## rhombohedral Rb₃Pu₃SbSe₈ (R3̄m)
HSE06 results
calculated bandgap E_g for a single spin orientation: 2.59 eV

## LiSrRu2O8 (C2/m)
HSE06 results
calculated bandgap E_g for a single spin orientation: 3.62 eV

## tetragonal Rb₂Ag₂F₅ (P4/mmm)
HSE06 results
calculated bandgap E_g for a single spin orientation: 3.19 eV

## trigonal KMnTc₂O₈ (P3̄m1)
HSE06 results
calculated bandgap E_g for a single spin orientation: 2.78 eV

## Ag3SiCl2F6 (C2/m)
HSE06 results
calculated bandgap E_g for a single spin orientation: 4.04 eV

## YP2O7 (Pa-3)
HSE06 results
calculated bandgap E_g for a single spin orientation: 7.93 eV

## Na3LuF7 (Cm)
HSE06 results
calculated bandgap E_g for a single spin orientation: 8.87 eV

## cubic La₂Fe₂O₇ (Fd3̄m)
HSE06 results
calculated bandgap E_g for a single spin orientation: 3.20 eV